Task: estimate the r²SCAN result for tetragonal Hf<sub>2</sub>PdZn [P4/mmm].
Answer: EFG V<sub>zz</sub> (Hf) -2.65 ×10²¹ V/m², Hf-site field-gradient asymmetry parameter 0.00, Hf NQCC (absolute value) 216 MHz, highest NQR transition frequency for Hf 46.3 MHz, EFG V<sub>zz</sub> (Pd) -6.73 ×10²¹ V/m² and Pd-site field-gradient asymmetry parameter 0.00

Task: estimate the r²SCAN result for orthorhombic Hf<sub>3</sub>Ti<sub>3</sub>In<sub>2</sub> [Immm].
Answer: EFG V<sub>zz</sub> (In) -12.9 ×10²¹ V/m², In-site field-gradient asymmetry parameter 0.03, In NQCC (absolute value) 240 MHz and highest NQR transition frequency for In 40.1 MHz

Q: What does r²SCAN give for tetragonal Ba<sub>2</sub>HfTiO<sub>6</sub> [P4mm]?
A: The EFG V<sub>zz</sub> (Ba) is 1.37 ×10²¹ V/m², the Ba-site field-gradient asymmetry parameter is 0.38, the Ba NQCC (absolute value) is 7.80 MHz, the highest NQR transition frequency for Ba is 3.99 MHz, the EFG V<sub>zz</sub> (Hf) is -1.75 ×10²¹ V/m² and the Hf-site field-gradient asymmetry parameter is 0.00.

Task: estimate the r²SCAN result for monoclinic Ca<sub>2</sub>YPtO<sub>6</sub> [P2<sub>1</sub>/c].
Answer: EFG V<sub>zz</sub> (Ca) -2.56 ×10²¹ V/m², Ca-site field-gradient asymmetry parameter 0.53, Ca NQCC (absolute value) 2.53 MHz, highest NQR transition frequency for Ca 0.525 MHz, EFG V<sub>zz</sub> (Y) 2.42 ×10²¹ V/m² and Y-site field-gradient asymmetry parameter 0.90

Task: estimate the r²SCAN result for monoclinic Nb<sub>2</sub>SnC [C2/m].
Answer: EFG V<sub>zz</sub> (C) 0.23 ×10²¹ V/m² and C-site field-gradient asymmetry parameter 0.20

Q: What does r²SCAN give for monoclinic CsSc(CO<sub>3</sub>)<sub>2</sub> [C2/c]?
A: The EFG V<sub>zz</sub> (Cs) is 7.15 ×10²¹ V/m², the Cs-site field-gradient asymmetry parameter is 0.49, the Cs NQCC (absolute value) is 0.593 MHz, the highest NQR transition frequency for Cs is 0.124 MHz, the EFG V<sub>zz</sub> (Sc) is -2.41 ×10²¹ V/m² and the Sc-site field-gradient asymmetry parameter is 0.19.

Q: What does r²SCAN give for monoclinic Sr<sub>2</sub>Pt<sub>2</sub>GaSn<sub>3</sub> [Cm]?
A: The EFG V<sub>zz</sub> (Ga) is 8.58 ×10²¹ V/m², the Ga-site field-gradient asymmetry parameter is 0.12, the Ga NQCC (absolute value) is 35.5 MHz and the highest NQR transition frequency for Ga is 17.8 MHz.

Task: estimate the r²SCAN result for CsAs4F13 [I-4].
Answer: EFG V<sub>zz</sub> (Cs) -7.17 ×10²¹ V/m², Cs-site field-gradient asymmetry parameter 0.00, Cs NQCC (absolute value) 0.595 MHz, highest NQR transition frequency for Cs 0.127 MHz, EFG V<sub>zz</sub> (As) -27.0 ×10²¹ V/m² and As-site field-gradient asymmetry parameter 0.09

Task: estimate the r²SCAN result for orthorhombic MgTi<sub>2</sub> [Cmcm].
Answer: EFG V<sub>zz</sub> (Mg) 0.90 ×10²¹ V/m², Mg-site field-gradient asymmetry parameter 0.74, Mg NQCC (absolute value) 4.35 MHz and highest NQR transition frequency for Mg 1.20 MHz

Task: estimate the r²SCAN result for tetragonal Ca<sub>2</sub>PdF<sub>6</sub> [P4<sub>2</sub>/mnm].
Answer: EFG V<sub>zz</sub> (Ca) 2.49 ×10²¹ V/m², Ca-site field-gradient asymmetry parameter 0.37, Ca NQCC (absolute value) 2.45 MHz and highest NQR transition frequency for Ca 0.518 MHz

Q: What does r2SCAN+rVV10 give for monoclinic Y<sub>6</sub>Bi<sub>3</sub>SbTe<sub>2</sub> [C2/m]?
A: The EFG V<sub>zz</sub> (Sb) is -1.53 ×10²¹ V/m², the Sb-site field-gradient asymmetry parameter is 0.83, the Sb NQCC (absolute value) is 20.1 MHz, the highest NQR transition frequency for Sb is 5.46 MHz, the EFG V<sub>zz</sub> (Te) is -1.95 ×10²¹ V/m² and the Te-site field-gradient asymmetry parameter is 0.45.

Task: estimate the r²SCAN result for AgSnF6 [P-1].
Answer: EFG V<sub>zz</sub> (Ag) -24.7 ×10²¹ V/m², Ag-site field-gradient asymmetry parameter 0.02, EFG V<sub>zz</sub> (Sn) -11.1 ×10²¹ V/m² and Sn-site field-gradient asymmetry parameter 0.09

Q: What does r²SCAN give for HfSn2 [Fddd]?
A: The EFG V<sub>zz</sub> (Hf) is -5.93 ×10²¹ V/m², the Hf-site field-gradient asymmetry parameter is 0.29, the Hf NQCC (absolute value) is 483 MHz, the highest NQR transition frequency for Hf is 103 MHz, the EFG V<sub>zz</sub> (Sn) is -15.9 ×10²¹ V/m² and the Sn-site field-gradient asymmetry parameter is 0.58.

Task: estimate the r²SCAN result for Zr3PdS [Cmcm].
Answer: EFG V<sub>zz</sub> (S) 0.98 ×10²¹ V/m², S-site field-gradient asymmetry parameter 0.46, S NQCC (absolute value) 1.64 MHz and highest NQR transition frequency for S 0.848 MHz

Q: What does r²SCAN give for MnRuAs [P-62m]?
A: The EFG V<sub>zz</sub> (Mn) is -2.52 ×10²¹ V/m², the Mn-site field-gradient asymmetry parameter is 0.68, the Mn NQCC (absolute value) is 20.1 MHz, the highest NQR transition frequency for Mn is 5.60 MHz, the EFG V<sub>zz</sub> (Ru) is 0.52 ×10²¹ V/m² and the Ru-site field-gradient asymmetry parameter is 0.72.

Q: What does r2SCAN+U give for monoclinic Na<sub>2</sub>BiMoF<sub>8</sub> [P2/m]?
A: The EFG V<sub>zz</sub> (Na) is 1.02 ×10²¹ V/m², the Na-site field-gradient asymmetry parameter is 0.04, the Na NQCC (absolute value) is 2.55 MHz, the highest NQR transition frequency for Na is 1.28 MHz, the EFG V<sub>zz</sub> (Bi) is 20.1 ×10²¹ V/m² and the Bi-site field-gradient asymmetry parameter is 0.18.